We ran PET-MAD-S 1.6 (machine-learned potential) on B19 MoRh in Pmma (+3% shear strain between [100] and [001]) and found that its strain energy is 3.977 meV atom⁻¹ and its τ is 2.958 GPa. When Nb3S2 in I4/mmm is calculated with r²SCAN+rVV10, the single-layer strain on separation from the parent crystal is -0.2 %, the layer-to-layer distance in the crystal is 7.72 Å and the shortest interatomic distance between layers is 3.43 Å. When an InOBr/SbI3 heterobilayer is calculated with r²SCAN+rVV10 with HSE06 band edges (remark: this method failed a lab check: barrier for holes), the valence band lineup (SbI3 measured from InOBr) is 1.52 eV. When GeOSe in P21/c is calculated with r²SCAN and r²SCAN+rVV10, the static dielectric constant ε0 is 7.4. When MgNi3Sn2 in P6/mmm is calculated with r2SCAN, the ε″ (interband, 3 eV) is 8.5 and the ε″ (interband, 5 eV) is 10. When tin-119 Mössbauer spectra of Ba3SrSn2 in Ibam is calculated with r2SCAN, the chemical isomer shift of tin relative to SnO2 or CaSnO3 is 1.91 mm/s, the quadrupole splitting ΔEQ of Sn is -0.23 mm/s, the main component Vzz of the EFG tensor at Sn is 2.79 ×10²¹ V/m² and the Sn quadrupolar asymmetry parameter ηQ is 0.04. When Hf3CuSi3 in C2/m is calculated with r2SCAN, the shear modulus μ is 102 GPa, the E-modulus is 253 GPa, the Poisson's ratio ν is 0.24, the calculated density is 10.1 g/cm3, the inverse volume compressibility is 163 GPa and the universal anisotropy index A^U is 0.29. When Ba19In9N9 in C2/m is calculated with HSE06, the calculated Eg is 0.00 eV. We ran r2SCAN on La2Rh2Cu in Immm and found that its wavelength of the dip in reflectivity is 520 nm and its reflectivity at the dip is 48 %. We ran PBEsol on the (11-20) surface of BaOsCoO6 in P312 (5.1 Å film) and found that its highest spin magnetic moment among all atomic sites is 2.325 μ_B. We ran r2SCAN on hexagonal Mn3Ge and found that its shear modulus μ is 61 GPa. We ran PET-MAD-S 1.6+D3(BJ) (machine-learned potential) on a two-dimensional structure of scandium(III) selenide (bilayer, 0° twist, Se atop Se) and found that its bilayer binding energy is 0.242 J m-2. When Ba2NiRh3Sn4 in P-4m2 is calculated with r2SCAN, the plasma energy is 3.81 eV, the root-mean-square Fermi velocity is 4.17 ×10⁵ m/s, the product of resistivity and mean free path is 15.0 ×10⁻¹⁶ Ω m², the lowest plasma frequency ωp is 1.95 eV, the largest intraband plasma frequency is 4.46 eV and the ρλ along the most favorable axis is 10.9 ×10⁻¹⁶ Ω m². When Sr2EuPaO6 in C2/m is calculated with r2SCAN, the hole effective density of states (Nv) at 300 K is 4.1e+19 cm⁻³, the energy separation to the next valence band of the same spin is 0.24 eV and the magnitude of the VBM offset between spin channels is 0.75 eV. When Zr4Mo2Ga3C3 in C2/c is calculated with r2SCAN, the DOS at the Fermi level is 0.32 per eV per atom. When AuTcBr6 in C2/m is calculated with r²SCAN+rVV10, the hole mass along the b-axis is 1.1 m_e, the hole band mass in a direction inclined at 11° to [001] is 1.8 m_e and the mh* (11° from a*) is 10 m_e. When KVO2(SO4) in P212121 is calculated with r2SCAN, the average LO phonon energy is 54 meV. We ran r2SCAN on Cs5AmO6 in C2/m and found that its electron effective mass m* is 13.00 m_e. We ran r²SCAN+rVV10 on the Ba2LaInTe5 (010) surface in Cmc21 (top layer LaTe, then Te, from the bulk band edges) and found that its E_vac − E_CBM is 3.97 eV. We ran r²SCAN+U on Mo2O3 in R-3c and found that its mean force-constant self-term for Mo is 332 N/m and its mean force-constant self-term for O is 212 N/m. When V_Sc in ScGeSbO6 in P42nm is calculated with r²SCAN with HSE06 band edges, the number of unpaired electrons in the -2 charge state is 1 and the number of unpaired electrons in the -3 charge state is 0.00. When Cu3Ge in Pm-3m is calculated with LDA (VWN), the DOS near EF (about ±0.2 eV) is 0.316 states/eV per atom and the average Fermi velocity is 9.776 10⁵ m/s. We ran r2SCAN on Y4GaAlO in Cmcm and found that its bare conduction-electron plasma energy Ep is 1.52 eV, its smallest eigenvalue of the unscreened plasma frequency tensor is 1.37 eV, its energy of the lowest plasmon mode is 3.99 eV, its width of the transparency window above the plasmon is 0.00 eV, its −ε′/ε″ (633 nm) is 0.13 and its solar absorptance at zero transmittance is 47 %. When V2GeN in P63/mmc is calculated with r2SCAN, the elastic modulus c11 is 255 GPa, the elastic modulus c12 is 125 GPa, the elastic modulus c13 is 95.4 GPa, the elastic modulus c33 is 302 GPa and the elastic modulus c44 is 100 GPa. When Na2LiTlBr4 in Cmcm is calculated with r²SCAN+rVV10, the energy above the convex hull is 26 meV atom⁻¹, the E_coh is 3.07 eV atom⁻¹, the calculated density is 4.35 g/cm3 and the heat of formation with spin-orbit effects included is -1.522 eV atom⁻¹. We ran r2SCAN on the Cd2STe (11-20) surface in R3m (4.4 Å slab) and found that its mean NN distance is 2.549 Å, its separation of the film's two opposite outermost atomic planes is 3.084 Å and its minimum distance between any two atoms is 2.471 Å. We ran HSE06 on the ZrPdIn2 (001) surface in Cmcm (3.5 Å slab) and found that its DOS near EF (about ±0.2 eV) is 1.118 states/eV per atom. We ran r2SCAN on Cr5Mn in Cmmm (remark: doubtful: two programs disagree under PBEsol) and found that its DOS near EF (about ±0.4 eV) is 0.518 states/eV per atom and its highest spin magnetic moment among all atomic sites is 3.554 μ_B. We ran r2SCAN on SrPd2Au4 in I4/mmm and found that its bulk modulus K is 116 GPa. We ran LDA on NiCuTe in F-43m ((001) in-plane biaxial strain of -3%, no out-of-plane cell relaxation) and found that its lowest Γ-point phonon frequency excluding acoustic modes (imaginary reported as negative) is 141.1 cm-1. We ran r2SCAN on PrPtGa in Pnma (remark: metallic, and in good metals electrons carry most of the heat) and found that its K/μ is 3.75, its longitudinal speed of sound is 3.69 km s⁻¹, its transverse elastic wave velocity vt is 1.63 km s⁻¹, its vm is 1.84 km s⁻¹, its Debye temperature θD is 199 K and its theoretical minimum κL is 0.51 W/m-K. We ran r²SCAN with HSE06 band edges on V_Ga in Sc3Ga5O12 in Ia-3d (position 24d, fractional coordinates 0.38, 0, 0.25, growth limit with the lowest E_form for this defect) and found that its formation energy E_f of the defect with charge +3 for a Fermi level at the top of the valence band is -0.34 eV, its formation energy E_f of the defect with charge +2 for a Fermi level at the top of the valence band is 0.63 eV, its formation energy E_f of the defect with charge +1 for a Fermi level at the top of the valence band is 2.22 eV, its formation energy E_f of the defect with charge 0 for a Fermi level at the top of the valence band is 4.58 eV, its formation energy E_f of the defect with charge -1 for a Fermi level at the top of the valence band is 6.68 eV and its formation energy E_f of the defect with charge -2 for a Fermi level at the top of the valence band is 8.80 eV.